Computed values

With PET-OMat-S (machine-learned potential), we obtain for Y₂HfTi₃Ir₄ (C222) a volume of the unit cell of 400.2 Å³ and a number of formula units Z of 2.

Calculations on SrGa2 (P6/mmm) with PBE+rVV10L yield a volume of the unit cell (3 atoms) of 77.64 Å³ and a volume per atom of 25.88 Å³.